Computed values

Crystal  Theory  Result
H3CO–Si(O)–Si–OH dimers  VASP (PBE, initial state)  Si 2p shift of the left atom 0.63 eV
surface of H3C–Si–O–Si(NH)–OH dimers  r2SCAN ΔSCF with a full core hole  Si 2p shift of the left atom 1.22 eV; Si 2p shift of the right atom 1.92 eV